Computed values

Q: What does r²SCAN+rVV10 give for Ra3AsI3 [Cc]?
A: The ρ_calc is 6.35 g cm⁻³, the E_hull (compound itself excluded from the hull) is 25 meV/atom and the cohesion energy is 3.56 eV per atom.

Q: What does r²SCAN give for LaCuCdAs₂ [P3m1, no. 156]?
A: The ρ_calc is 6.63 g cm⁻³, the E_hull (compound itself excluded from the hull) is 23 meV/atom and the cohesion energy is 3.73 eV per atom.

Task: estimate the GGA-PBE result for Gd4CH2Se3 [P63/mmc].
Answer: ρ_calc 7.76 g cm⁻³, E_hull (compound itself excluded from the hull) 20 meV/atom and cohesion energy 4.81 eV per atom

Q: What does r²SCAN give for BiF₃ [P6₃/mmc, no. 194]?
A: The ρ_calc is 8.57 g cm⁻³, the E_hull (compound itself excluded from the hull) is 40 meV/atom and the cohesion energy is 3.80 eV per atom.
Measurements on BiF3 (cubic, Fm-3m) find a density of 8.3 g/cm³ (298 K). Measurements on BiF3 (phase not stated) find a cohesive energy of 3.47 eV per atom (heats of formation).

Q: What does r²SCAN give for Ac₂AgIn [Fm3̄m, no. 225]?
A: The ρ_calc is 8.46 g cm⁻³, the E_hull (compound itself excluded from the hull) is 24 meV/atom, the cohesion energy is 3.50 eV per atom and the DOS at the Fermi level is 0.61 per eV per atom.

Task: estimate the r²SCAN result for KBePO₄ [R3, no. 146].
Answer: ρ_calc 2.65 g cm⁻³, E_hull (compound itself excluded from the hull) 25 meV/atom and cohesion energy 5.43 eV per atom

Task: estimate the GGA-PBE result for CaMgIn [Pnma].
Answer: ρ_calc 3.56 g cm⁻³, cohesion energy 2.24 eV per atom and DOS at the Fermi level 0.58 per eV per atom

Q: What does r²SCAN+rVV10 give for NaYTiO₄ [P4/nmm, no. 129]?
A: The ρ_calc is 4.19 g cm⁻³, the E_hull (compound itself excluded from the hull) is 31 meV/atom and the cohesion energy is 6.41 eV per atom.